Calculated properties

CaDy2Ta2WN6 (space group Cmcm); r2SCAN; unit-cell volume: 565.0 Å³; number of atoms in the cell: 48
MgRh5 (space group P-62m, No. 189); HSE06; unit cell volume: 83.14 Å³; number of atoms in the cell: 6; volume per atom: 13.86 Å³
CuGdMg2 (space group Cmcm, No. 63); r2SCAN; unit cell volume: 348.5 Å³; number of formula units Z: 4; volume per atom: 21.78 Å³
Na (space group Im-3m, No. 229); PBEsol; volume of the conventional unit cell (2 atoms): 72.66 Å³
CaPtPb2O6 (space group Cmmm); MS-B86bl; unit cell volume (Z = 2): 294.1 Å³
Cl2Ge2H2SeSi (space group P2_1/c, No. 14); r2SCAN+rVV10; volume of the unit cell (32 atoms): 739.5 Å³; volume per atom: 23.11 Å³
LaGd2SnO (space group P4/mmm); PBEsol (remark: not the ground state); unit-cell volume (Z = 1): 114.2 Å³
MoPdTi2 (space group P4/mmm, No. 123); MACE-MPA-0 (machine-learned potential); cell volume: 63.46 Å³; number of formula units Z: 1
AgAl4CuNi6 (space group I4/mmm, No. 139); LDA; volume of the unit cell: 276.6 Å³; number of atoms in the cell: 24
α-V2O5 (space group Pmmn); CHGNet 0.3.0 (machine-learned potential); unit cell volume: 184.0 Å³; number of formula units Z: 2; volume per atom: 13.14 Å³
C14 HfMn2; r2SCAN+rVV10; volume of the unit cell (Z = 4): 186.8 Å³; volume per atom: 15.57 Å³
AsK2PSi (space group Ima2, No. 46); HSE06; unit cell volume (20 atoms): 572.2 Å³